r2SCAN gives Ba2Pd3In [R-3m] a real permittivity ε′ at 633 nm of 1.2 and an ε2 at 633 nm of 12. r2SCAN predicts that BaPdGeSi2 [I4mm, tetragonal] has a real permittivity ε′ at 633 nm of 2.5 and an ε2 at 633 nm of 13. r2SCAN predicts that Pd2CuGa6 [P-3m1] has a real permittivity ε′ at 633 nm of -12 and an ε2 at 633 nm of 13. r2SCAN gives ZrAu5 [P-62m, hexagonal] a real permittivity ε′ at 633 nm of 6.1 and an ε2 at 633 nm of 17. r2SCAN gives SrNiBN [P4/nmm] a real permittivity ε′ at 633 nm of 5.6 and an ε2 at 633 nm of 12. r2SCAN gives Mn2Pt5Cu [I4/mmm, tetragonal] a real permittivity ε′ at 633 nm of -2.0 and an ε2 at 633 nm of 29. r2SCAN predicts that NbW6Mo [Cmmm, orthorhombic] has a real permittivity ε′ at 633 nm of -0.75 and an ε2 at 633 nm of 27. r2SCAN gives platinum diantimonide [Pnnm, orthorhombic] a real permittivity ε′ at 633 nm of 20 and an ε2 at 633 nm of 27.